Y2NiIr [Amm2] was studied in r2SCAN, where its bulk modulus K equals 97 GPa.
Li2Si3O7 [Pbcm] (-1.6% uniaxial strain along [100]) was studied in PET-OMat-S (machine-learned potential), where its energy difference ΔE with respect to the unstrained lattice equals 0.858 meV atom⁻¹ and its axial stress under uniaxial loading (tensile positive) equals -1.392 GPa.
A neutral Mg-site vacancy in Al₃CrMg₂S₈ [R3̄m] (28-atom cell) was studied in PBEsol, where its net spin magnetization integrated over the cell equals 4 Bohr magnetons and its maximum site-projected spin moment equals 2.530 Bohr magnetons.
CoCrAs [P6̄2m] was studied in r2SCAN, where its m(Cr) equals 3.13 Bohr magnetons and its m(Co) equals 1.07 Bohr magnetons.
MoGaO₃ [C2/c] was studied in r2SCAN+U, where its shear modulus G equals 42 GPa and its Young modulus equals 116 GPa.
Within r2SCAN, Au₅Pd₆Zr [Cmmm] is found to have a bulk modulus K of 169 GPa.
GaAgMgSc [F4̄3m] was studied in r2SCAN, where its real part of the dielectric function at 633 nm equals -1.1 and its ε″(633 nm) equals 13.
MoTl₂O₂F₄ [Ama2] was studied in r2SCAN shifted to the HSE06 gap, where its refractive index n along [100] at λ = 589 nm equals 2.13, its real part of the refractive index for E ∥ b at 589 nm equals 1.89 and its refractive index along the c axis at 589 nm equals 1.99.
Within r2SCAN+rVV10 shifted to the HSE06 gap, C₁₆H₁₇NSi [P2₁/m] is found to have a long-wavelength index of refraction of 1.85, a high-frequency dielectric constant ε∞ of 3.43, a real part of the complex refractive index at 589 nm of 1.93, a zero-frequency electronic birefringence Δn(0) of 0.500, a double refraction for 589 nm light of 0.613 and an Abbe value of 13.
Within r2SCAN+U, PdNiY₂O₆ [P2₁/c] is found to have a principal component of the electric field gradient at the yttrium site of -8.06 ×10²¹ V/m², an electric field gradient asymmetry η at the yttrium nucleus of 0.46, a principal component of the electric field gradient at the nickel site of -1.89 ×10²¹ V/m², an electric field gradient asymmetry η at the nickel nucleus of 0.65, a Ni NQCC (absolute value) of 7.40 MHz and a position of the highest-frequency peak in the nickel NQR spectrum of 3.95 MHz.
Within PBEsol, Pb₂CGe [P6₃mc] is found to have a ΔEf of 1.05 eV/atom.
Within r2SCAN+rVV10, Au₄MgBa₂Sb₃ [P4̄m2] is found to have an electronic density of states N(EF) with SO coupling of 0.34 per eV per atom.
Within r2SCAN + spin-orbit coupling, free holes in GaAuBa [P2₁3] (remark: The undoped crystal's own electrons and holes change the coefficient by 10 μV/K or more up to 10²¹ per cm³ at 300 K, up to 10²¹ at 600 K and up to 10²¹ at 900 K, and the second set's often at heavier doping and lower temperature too. Those values hang on the overlap, and on giving electrons and holes the same relaxation time. r2SCAN can close a real gap. HSE06 gives these bands no gap) is found to have a 900 K Seebeck coefficient when doped to 1e+18 carriers per cubic centimeter of 33 uV/K, a 900 K Seebeck coefficient when doped to 1e+19 carriers per cubic centimeter of 33 uV/K, a 900 K Seebeck coefficient when doped to 1e+20 carriers per cubic centimeter of 34 uV/K and a 900 K Seebeck coefficient when doped to 1e+21 carriers per cubic centimeter of 43 uV/K.
AlRuBa₂O₆ [Fm3̄m] was studied in LDA (remark: not the ground state), where its net magnetization equals 0.22 μ_B/atom.
IrGaO₄ [I4₁md] was studied in r2SCAN, where its bulk modulus K equals 241 GPa.
Within HSE06, Pt₃Hf₃As₄ [I4̄3d] is found to have a calculated band gap of 1.64 eV.